Computed values

Formula & Symmetry & Theory & Result \\
\hline
Nd10OSe14 & I41/acd & HSE06+D3 & unit cell volume (Z = 8) 4854 Å³ \\
intermetallic CuSn & P4/mmm, no. 123 & PBEsol+D3(BJ) & volume of the unit cell 34.39 Å³; number of formula units Z 1 \\
MnTa4S8 & P63/mmc & DFT (r2SCAN) & cell volume (Z = 2) 485.4 Å³; volume per atom 18.67 Å³ \\
Fe8Co4PbGe3 & P-43m & SevenNet-l3i5 (machine-learned potential) & volume of the unit cell 199.1 Å³; number of formula units Z 1 \\
intermetallic Mo$_4$Pd$_5$Pt$_3$ & C2, no. 5 & EAM (force field) & conventional cell volume 373.2 Å³; number of formula units Z 2 \\
strontium tin nitride (SrSnN$_2$) & P3m1, no. 156 & DFT (r2SCAN) & unit-cell volume (Z = 1) 68.68 Å³ \\
Ge$_3$Pb$_2$C$_3$ & Fmm2, no. 42 & hybrid DFT (HSE06) & cell volume 553.0 Å³; number of atoms in the cell 32 \\
RbAsS₂ & #9 & DFT (r2SCAN) & cell volume 516.2 Å³; number of formula units Z 4; volume per atom 32.26 Å³ \\
molybdenum phosphide (MoP) & I4$_1$md, no. 109 & DFT (r2SCAN) & conventional cell volume 115.6 Å³; number of formula units Z 4 \\
La3ScO & Pm-3m & DFT (LDA) & unit cell volume (Z = 1) 123.6 Å³; volume per atom 24.72 Å³ \\
SrGaAlSe4 & P4/nbm & Hartree-Fock & conventional cell volume 424.4 Å³; number of atoms in the cell 14 \\
CdHg$_4$ZnSe$_3$Te$_3$ & Cm, no. 8 & Stillinger-Weber (force field) & unit cell volume 716.4 Å³; number of formula units Z 2 \\
potassium antimonide (KSb) & P2$_1$/c, no. 14 & r2SCAN+D4 & unit cell volume (Z = 8) 606.7 Å³ \\
potassium thallium vanadium oxide (K$_2$Tl$_2$V$_2$O$_7$) & C2/m, no. 12 & r2SCAN+U & unit-cell volume 461.2 Å³; number of formula units Z 2; volume per atom 17.74 Å³ \\
YGe2 & C2/m & DFT (r2SCAN) & unit cell volume (12 atoms) 262.5 Å³ \\
intermetallic Zr$_5$Ta & Cm, no. 8 & DFT (r2SCAN) & volume of the unit cell 267.8 Å³; number of formula units Z 2 \\
ordered Cd$_{0.5}$Zn$_{0.5}$Se & R3m, no. 160 & DFT-PBEsol & conventional cell volume (hexagonal axes) 302.3 Å³; number of atoms in the cell 12 \\
intermetallic Hf$_5$VPd$_4$ & Cmmm, no. 65 & MACE-MPA-0 (machine-learned potential) & conventional cell volume 366.7 Å³; number of atoms in the cell 20; volume per atom 18.34 Å³ \\
intermetallic LaIr$_3$Zn$_2$ & P6/mmm, no. 191 & DFT (r2SCAN) & volume of the conventional unit cell 104.4 Å³; number of formula units Z 1 \\
niobium tungsten molybdenum silicide (NbW$_2$Mo$_2$Si$_{10}$) & Fmmm, no. 69 & PET-OMAD-S (machine-learned potential) & cell volume V 811.7 Å³; number of atoms in the cell 60; volume per atom 13.53 Å³ \\
PbGeSTe & Cm, no. 8 & DFT (LDA) & unit cell volume 403.9 Å³; number of formula units Z 4 \\
ordered Nb$_{0.25}$Ta$_{0.75}$ & P4/mmm, no. 123 & DFT (r2SCAN) & unit cell volume (4 atoms) 72.22 Å³; volume per atom 18.06 Å³ \\
calcium beryllium sulfide (CaBe$_{15}$S$_{16}$) & I$\bar{4}$3m, no. 217 & DFT (r2SCAN) & conventional cell volume (Z = 2) 977.9 Å³; volume per atom 15.28 Å³ \\
Mg3CdTa4Cu16 & P-43m & PET-OMAD-S (machine-learned potential) & volume of the unit cell 320.9 Å³; number of formula units Z 1; volume per atom 13.37 Å³ \\